Computed values

PaNpCo2 [P2221] was studied in r²SCAN, where its Fermi velocity equals 0.97 10⁵ m/s.